ZrHfCAs (P4/mmm, no. 123) / DFT (PBE) / volume of the unit cell: 66.65 Å³ / number of atoms in the cell: 4 / volume per atom: 16.66 Å³
InAg3CaSr (Cm, no. 8) / hybrid DFT (HSE06) / volume of the unit cell (Z = 2): 312.2 Å³
MoSrS4 (I41/a, no. 88) / DFT (PBEsol) / volume of the unit cell (24 atoms): 602.7 Å³ / volume per atom: 25.11 Å³
FeMnAcSrO6 (P63/mmc, no. 194) / r2SCAN+U / volume of the unit cell: 484.0 Å³ / number of atoms in the cell: 40
MoNbSi4 (Cmme, no. 67) / DFT (PBE) / volume of the unit cell (24 atoms): 341.2 Å³
PbCs2Cl6 (Fm-3m, no. 225) / r2SCAN+rVV10 / volume of the unit cell (36 atoms): 1110 Å³
rock-salt TaC / DFT-LDA / volume of the unit cell: 86.00 Å³ / number of formula units Z: 4
CuNb2CS2 (P3m1, no. 156) / DFT (r2SCAN) / volume of the unit cell (6 atoms): 88.11 Å³
Mn3Fe (P4/mmm) / DFT (r2SCAN) / volume of the unit cell: 52.32 Å³ / number of formula units Z: 1
Sn2ZrBa3O9 (Cmmm, no. 65) / rigid-ion Morse (force field) / volume of the unit cell (30 atoms): 428.7 Å³ / volume per atom: 14.29 Å³
RhLa2CaO6 (R-3, no. 148) / DFT (r2SCAN) / volume of the unit cell (hexagonal axes, 30 atoms): 408.5 Å³
SnAl2Zn3Zr2 (F222, no. 22) / SevenNet-l3i5 (machine-learned potential) / volume of the unit cell: 1135 Å³ / number of formula units Z: 8
Al2ZrSi (I-4m2, no. 119) / OFR2 / volume of the unit cell (8 atoms): 130.2 Å³ / volume per atom: 16.27 Å³
ilmenite-type TaLiO3 (R-3, no. 148) / DFT (r2SCAN) / volume of the unit cell (hexagonal axes): 335.1 Å³ / number of formula units Z: 6
Au4CdSb3 (Cmmm) / PET-OMat-S (machine-learned potential) / volume of the unit cell: 376.5 Å³ / number of atoms in the cell: 16
MgCd5S5Se (P3m1, no. 156) / DFT (PBEsol) / volume of the unit cell: 299.7 Å³ / number of formula units Z: 1
CeCoGeH (P4/nmm) / MACE-MPA-0 (machine-learned potential) / volume of the unit cell (Z = 2): 117.7 Å³ / volume per atom: 14.71 Å³
Hg3Ta2SO4F10 (Fdd2, no. 43) / r2SCAN+rVV10 / volume of the unit cell: 2490 Å³ / number of formula units Z: 8
Al2GaMn (I4/mmm, no. 139) / DFT (r2SCAN) / volume of the unit cell: 114.7 Å³ / number of atoms in the cell: 8
Mo2InScO8 (P-3m1, no. 164) / r2SCAN+U / volume of the unit cell: 213.7 Å³ / number of formula units Z: 1 / volume per atom: 17.81 Å³
CoLaAsN (P4/nmm, no. 129) / DFT (r2SCAN) / volume of the unit cell (8 atoms): 126.2 Å³
In5Ti2 (P4/mbm, no. 127) / DFT (r2SCAN) / volume of the unit cell (Z = 2): 302.8 Å³
In2RaTe4 (I422, no. 97) / r2SCAN+rVV10 / volume of the unit cell: 544.5 Å³ / number of formula units Z: 2
ReV3 (P4/mmm, no. 123) / DFT (r2SCAN) / volume of the unit cell (4 atoms): 54.04 Å³
Mn2ZnTe4 (Fd-3m, no. 227) / CHGNet 0.3.0 (machine-learned potential) / volume of the unit cell: 1555 Å³ / number of atoms in the cell: 56 / volume per atom: 27.76 Å³
α-Na3PS4 / DFT (r2SCAN) / volume of the unit cell: 341.1 Å³ / number of atoms in the cell: 16
ZrCs2I3Cl3 (Fmm2, no. 42) / DFT (r2SCAN) / volume of the unit cell (36 atoms): 1447 Å³ / volume per atom: 40.19 Å³
Ti4Si3Ge (Pmmm, no. 47) / DFT (PBEsol) / volume of the unit cell: 116.0 Å³ / number of formula units Z: 1 / volume per atom: 14.50 Å³
ZnCd3S2Se2 (Cmm2, no. 35) / Stillinger-Weber (force field) / volume of the unit cell: 399.1 Å³ / number of formula units Z: 2
tetragonal rutile SnO2 / PET-OMAD-S (machine-learned potential) / volume of the unit cell (6 atoms): 73.09 Å³
ZnPbMg2Te4 (Pm, no. 6) / DFT (r2SCAN) / volume of the unit cell (8 atoms): 272.6 Å³ / volume per atom: 34.08 Å³
Ga4NiCo2Y (R-3m, no. 166) / r2SCAN+rVV10 / volume of the unit cell (hexagonal axes, 24 atoms): 352.6 Å³